DFT results

DFT (r2SCAN) run on AlAs3Ga4P2 [I-4m2] finished: cell volume = 434.9 Å³, number of formula units Z = 2
vdW-DF-C09 run on C3Ge4Sn7 [R3m] finished: unit cell volume (hexagonal axes) = 989.8 Å³, number of atoms in the cell = 42